Computed values

Dy2S4Zn (Pnma) by DFT (r2SCAN) => field gradient Vzz (Zn) -1.50 ×10²¹ V/m², field gradient's asymmetry (Zn) 0.76, quadrupole coupling size (Zn) 4.42 MHz, highest NQR line (Zn) 1.22 MHz
RbY2InS4 (P-6m2) by r²SCAN+rVV10 => nearest neighbours (Y–S) 2.75 Å, nearest neighbours (In–S) 3.20 Å, nearest neighbours (Rb–S) 3.28 Å
ordered LiInTe1.5Se0.5 (C2) by r²SCAN+rVV10 => gap slope with pressure 67.7 meV/GPa, calculated gap slope with log volume -2.00 eV, calculated least direct gap slope with log volume -2.00 eV, hydrostatic bulk modulus 29.5 GPa
Ca3O4Zn (P4/mmm) by DFT (r2SCAN) => shear modulus 79 GPa, Young's modulus 196 GPa
CoFePd4 (P4/mmm) by DFT (r2SCAN) => permittivity at 633 nm (ε1) -12, permittivity at 633 nm (ε2) 24
ordered Cd0.5Zn0.5GeP2 (I-4), self-trapped hole polaron by DFT (r2SCAN) (remark: no self-trapped carrier was found) => trapping energy 0.00 eV
CClN2Sm (P2_1/m) by DFT (r2SCAN) => nearest neighbours (C–N) 1.21 Å, nearest neighbours (Sm–N) 2.47 Å, nearest neighbours (Sm–Cl) 2.92 Å
metamunirite (sodium trioxovanadate(V)) by DFT (r2SCAN) => bulk modulus 36 GPa
YAM (yttrium aluminum monoclinic), Zr-for-Y substitution (Zr_Y), site 4e at 0.28 0.09 0.81 by r²SCAN with HSE06 band edges => unpaired electrons (charge +1) 0.00, unpaired electrons (charge 0) 1, unpaired electrons (charge -1) 0.00
MnPPd5 (P4/mmm) by DFT (r2SCAN) => states at the Fermi level per eV per atom of its element (Mn 3d) 0.13, states at the Fermi level per eV per atom of its element (Pd 4d) 0.15, states at the Fermi level per eV per atom of its element (P 3p) 0.30
Ru4TaY3 (P4/mmm) by DFT (r2SCAN) => energy of formation -0.38 eV per atom
barium hexafluoroiridate(IV) (R-3) by DFT (r2SCAN) => effective density of valence states at 300 K 1.2e+21 per cm³, distance to the next valence band of its spin 0.00 eV, distance to the valence top of the other spin 0.29 eV
Ni12Sc3V (P4/mmm) by DFT (r2SCAN) => volume 12.0 Å³ per atom
Ag3HfSc3Se8 (R-3m) by DFT (r2SCAN) => electrons per atom (filled shells, Ag 4d) 9.9, band centre from the valence band top (filled shells, Ag 4d) -3.26 eV, electrons per atom (filled shells, Sc 3d) 1.6, electrons per atom (filled shells, Hf 5d) 2.6, electrons per atom (filled shells, Se 4p) 4.8, band centre from the valence band top (filled shells, Se 4p) -2.72 eV
MgTiRhPd (F-43m) by DFT (r2SCAN) => permittivity at 633 nm (ε1) 2.2, permittivity at 633 nm (ε2) 16
BaNbS6Ta (P3) by r²SCAN and r²SCAN+rVV10 => refractive indices for light polarised (across c) 3.089, refractive indices for light polarised (along c) 2.447